DFT results

We ran AM05 on MoAl (Fd-3m) and found that its unit-cell volume (Z = 8) is 234.7 Å³ and its volume per atom is 14.67 Å³.
When PbFe2SnO6 (R3) is calculated with PBE, the unit-cell volume (hexagonal axes) is 371.8 Å³ and the number of formula units Z is 3.
When TiCu4 (I4/m) is calculated with r²SCAN, the unit-cell volume (10 atoms) is 123.1 Å³.
When C4H14Br2CoN2O6 (P21/c) is calculated with HISS, the unit-cell volume (Z = 2) is 678.0 Å³.
We ran PET-OMat-S+D3(BJ) (machine-learned potential) on HgZn4STe4 (I-4) and found that its unit-cell volume is 546.5 Å³ and its number of formula units Z is 2.
We ran r²SCAN on norsethite BaMg(CO3)2 (R-3m) and found that its unit-cell volume (hexagonal axes, 30 atoms) is 363.9 Å³.
When α-PbF2 is calculated with HSE06, the unit-cell volume (12 atoms) is 199.3 Å³ and the volume per atom is 16.61 Å³.
We ran r²SCAN on Nd3BiO4Cl4 (Pmm2) and found that its unit-cell volume (12 atoms) is 224.4 Å³ and its volume per atom is 18.70 Å³.
When corundum-type Ga2O3 is calculated with PBE, the unit-cell volume (hexagonal axes, Z = 6) is 301.8 Å³.
When RbBa3Pt8 (R3m) is calculated with r²SCAN, the unit-cell volume (hexagonal axes, Z = 3) is 758.5 Å³ and the volume per atom is 21.07 Å³.
When Cs2CdGeCl6 (Fm-3m) is calculated with r²SCAN, the unit-cell volume is 1175 Å³ and the number of atoms in the cell is 40.
We ran r²SCAN+rVV10 on C12H8Ca2O6 (P21/c) and found that its unit-cell volume is 553.3 Å³ and its number of formula units Z is 2.
When RhCo2Ni2Al5 (P4/mmm) is calculated with PBEsol, the unit-cell volume is 118.5 Å³ and the number of formula units Z is 1.
We ran HSE06 on HfVSn (I4/mmm) and found that its unit-cell volume is 228.1 Å³ and its number of atoms in the cell is 12.
When AlBN2 (R3m) is calculated with PET-MAD-S 1.6+D3(BJ) (machine-learned potential), the unit-cell volume (hexagonal axes) is 97.21 Å³ and the number of atoms in the cell is 12.
We ran PBEsol on Sr2BN2I (R-3m) and found that its unit-cell volume (hexagonal axes) is 408.0 Å³ and its number of formula units Z is 3.
When LaNi2PtB (Imma) is calculated with r²SCAN, the unit-cell volume (20 atoms) is 313.4 Å³.
When Cu2FeSc3O7 (R3m) is calculated with r²SCAN+U, the unit-cell volume (hexagonal axes, Z = 3) is 477.8 Å³.
We ran r²SCAN+D3(BJ)-ATM on Rb2TlInO4 (P2/m) and found that its unit-cell volume (8 atoms) is 128.2 Å³ and its volume per atom is 16.02 Å³.
We ran r²SCAN on KLaTi2O6 (C2/c) and found that its unit-cell volume (Z = 4) is 663.2 Å³ and its volume per atom is 16.58 Å³.
When Na3AuRu4O12 (R3) is calculated with r²SCAN, the unit-cell volume (hexagonal axes) is 740.4 Å³ and the number of atoms in the cell is 60.
When Ru3Ga2B2 (Cmmm) is calculated with r²SCAN, the unit-cell volume is 158.2 Å³ and the number of formula units Z is 2.
When Cu3Ta2O8 (P-1) is calculated with r²SCAN+U+rVV10, the unit-cell volume (13 atoms) is 147.5 Å³.
When trirutile ZnTa2O6 is calculated with r²SCANh, the unit-cell volume is 205.2 Å³ and the number of formula units Z is 2.